Simulation summary

According to r2SCAN, Ni2 Rh2 Ti3 (C2/m) has a R(450 nm) of 58 %, a R(550 nm) of 57 %, a R(633 nm) of 59 % and a R(650 nm) of 59 %.